{"compound": "Cr3 Ga1 Hf1 Se8", "space_group": "R3m", "method": "r²SCAN shifted to the HSE06 gap", "n_o(589 nm)": 3.64, "refractive index for 589 nm light polarised parallel to the c-axis": 3.90}